Simulation summary

intermetallic DyPdTl [P-62m, hexagonal] | DFT (r2SCAN) | DOS at EF with SOC: 0.71 per eV per atom
intermetallic HfZr2Pt [P4/mmm, tetragonal] | DFT (r2SCAN) | DOS at EF with SOC: 0.89 per eV per atom | cohesion energy calculated with SO coupling: 6.13 eV per atom
hafnium zirconium carbide Hf2Zr2C3 [C2/m, monoclinic] | DFT (r2SCAN) | DOS at EF with SOC: 0.32 per eV per atom | cohesion energy calculated with SO coupling: 7.53 eV per atom
intermetallic Mn6Rh5Au [Immm, orthorhombic] | DFT (r2SCAN) | DOS at EF with SOC: 0.47 per eV per atom
intermetallic Y5Rh2Au [I4/mcm, tetragonal] | DFT (r2SCAN) | DOS at EF with SOC: 0.61 per eV per atom
intermetallic La2Au6Zn [P-3m1, trigonal] | DFT (r2SCAN) | DOS at EF with SOC: 0.42 per eV per atom
intermetallic Hf2IrPt [Cmcm, orthorhombic] | DFT (r2SCAN) | DOS at EF with SOC: 0.47 per eV per atom | cohesion energy calculated with SO coupling: 6.96 eV per atom
intermetallic In5Sn4Bi2 [C2/m, monoclinic] | DFT (r2SCAN) | DOS at EF with SOC: 0.45 per eV per atom
lanthanum hafnium copper phosphide LaHf2CuP4 [Cmcm, orthorhombic] | DFT (r2SCAN) | DOS at EF with SOC: 0.15 per eV per atom | cohesion energy calculated with SO coupling: 5.41 eV per atom
Sb (elemental antimony) [Pmma, orthorhombic] | r²SCAN+rVV10 | DOS at EF with SOC: 0.33 per eV per atom
tantalum phosphide Ta5P3 [Pnma, orthorhombic] | DFT (r2SCAN) | DOS at EF with SOC: 0.47 per eV per atom | cohesion energy calculated with SO coupling: 6.81 eV per atom
platinum indium boride Pt6In5B2 [P-62m, hexagonal] | DFT (r2SCAN) | DOS at EF with SOC: 0.24 per eV per atom
intermetallic Ba6IrAg2Au [P2_1/c, monoclinic] | DFT (r2SCAN) | DOS at EF with SOC: 0.59 per eV per atom
intermetallic CeNiSn [Pnma, orthorhombic] | DFT (r2SCAN) | DOS at EF with SOC: 1.07 per eV per atom
MnAgAu6 [Amm2] | DFT (r2SCAN) | DOS at EF with SOC: 0.34 per eV per atom
bismuth zinc fluoride BiZnF6 [R-3, rhombohedral] | DFT (r2SCAN) | DOS at EF with SOC: 0.27 per eV per atom